Calculated properties

Al5Mg2Y (space group I4/mmm) was studied in r2SCAN meta-GGA, where its unit cell volume (Z = 2) equals 305.8 Å³.
Cs2MgSe8Sn3 (space group P212121) was studied in BLYP (remark: it relaxed far from the starting structure), where its unit cell volume (Z = 4) equals 2415 Å³ and its volume per atom equals 43.13 Å³.
Within BLYP, FLi2Te2Y (space group Cmmm) is found to have a unit cell volume (Z = 2) of 341.0 Å³.
Within r2SCAN meta-GGA, Cu4Mn3Si (space group R-3m) is found to have a unit cell volume (hexagonal axes) of 301.2 Å³ and a number of formula units Z of 3.
C2Ge2PbSi3 (space group P3m1) was studied in GFN1-xTB (tight binding), where its unit cell volume (Z = 1) equals 138.8 Å³.
Within r2SCAN meta-GGA, Ce2Cu3N6O6Sr10 (space group Immm) is found to have a unit cell volume of 933.7 Å³ and a number of atoms in the cell of 54.
Within r2SCAN meta-GGA, IK4O6Rb (space group Cm) is found to have a unit cell volume (Z = 2) of 426.5 Å³.
Al2As2CaO7 (space group R32) was studied in r2SCAN meta-GGA, where its unit cell volume (hexagonal axes, 36 atoms) equals 519.8 Å³.
CsTa3Te3 (space group P21/m) was studied in r2SCAN+rVV10, where its unit cell volume equals 429.7 Å³ and its number of formula units Z equals 2.
Within r2SCAN0, B21W5 (space group P63/m) is found to have a unit cell volume (52 atoms) of 435.8 Å³ and a volume per atom of 8.380 Å³.
9R-BaO3Ru (space group R-3m) was studied in MS2, where its unit cell volume (hexagonal axes) equals 617.0 Å³ and its number of formula units Z equals 9.
Nd3FeO6 (space group Cmc21) was studied in r2SCAN+U, where its unit cell volume (40 atoms) equals 600.8 Å³ and its volume per atom equals 15.02 Å³.
B2 YZn was studied in r2SCAN meta-GGA, where its unit cell volume (2 atoms) equals 45.14 Å³.
AgCs5Te3 (space group P-62m) was studied in PET-OMat-S (machine-learned potential), where its unit cell volume equals 515.0 Å³ and its number of formula units Z equals 1.
Ca4IrPd (space group C2/c) was studied in r2SCAN meta-GGA, where its unit cell volume equals 654.2 Å³ and its number of atoms in the cell equals 24.
Within HSE06+D3, Br4Pt (space group Fdd2) is found to have a unit cell volume (Z = 8) of 1020 Å³ and a volume per atom of 25.49 Å³.
Within PET-MAD-S 1.6 (machine-learned potential), As2AuCs3K2 (space group R-3m) is found to have a unit cell volume (hexagonal axes, Z = 3) of 869.1 Å³.
Within HSE06+D3, SSe3SnZr (space group P3m1) is found to have a unit cell volume of 153.7 Å³ and a number of atoms in the cell of 6.
Within r2SCAN+rVV10, FeNbTe (space group F-43m) is found to have a unit cell volume (12 atoms) of 208.7 Å³.
Within SevenNet-l3i5 (machine-learned potential), CaPdO2 (space group P4/mmm) is found to have a unit cell volume (Z = 1) of 53.14 Å³ and a volume per atom of 13.29 Å³.
Within PET-MAD-S 1.6+D3(BJ) (machine-learned potential), CuC3NH4I (space group P-1) is found to have a unit cell volume of 243.6 Å³ and a number of formula units Z of 2.
Within GGA-PBEsol, O2V (space group P-1) is found to have a unit cell volume of 136.8 Å³ and a number of formula units Z of 4.
Within PET-OMAD-S (machine-learned potential), ordered Mg0.5Zn0.5Pt3 (space group Fm-3m) is found to have a unit cell volume of 472.0 Å³ and a number of atoms in the cell of 32.
Within PBE+D3(BJ), SnBi2S6 (space group R3) is found to have a unit cell volume (hexagonal axes) of 682.0 Å³, a number of atoms in the cell of 27 and a volume per atom of 25.26 Å³.
Within PET-OMat-S (machine-learned potential), C6HfMo2W4Zr (space group Pm) is found to have a unit cell volume of 166.8 Å³, a number of atoms in the cell of 14 and a volume per atom of 11.92 Å³.
Within N12, CaHPZn (space group R-3m) is found to have a unit cell volume (hexagonal axes) of 383.1 Å³, a number of atoms in the cell of 24 and a volume per atom of 15.96 Å³.
TiIr2 (space group I41/amd) was studied in r2SCAN meta-GGA, where its unit cell volume (24 atoms) equals 350.0 Å³.
Within r2SCAN meta-GGA, Al2CoIr (space group P4/mmm) is found to have a unit cell volume of 99.49 Å³ and a number of formula units Z of 2.
Within r2SCAN meta-GGA, CuGaLa2 (space group P4/mmm) is found to have a unit cell volume of 102.2 Å³ and a number of formula units Z of 1.
BaCaAu2Zn2 (space group P-3m1) was studied in HSE06 hybrid DFT, where its unit cell volume equals 151.8 Å³ and its number of atoms in the cell equals 6.
Within r2SCAN+rVV10, SbSe3Tl3 (space group P213) is found to have a unit cell volume of 843.9 Å³, a number of formula units Z of 4 and a volume per atom of 30.14 Å³.
Within HISS+SOC, AgAuMg6 (space group I4/mmm) is found to have a unit cell volume (16 atoms) of 321.4 Å³.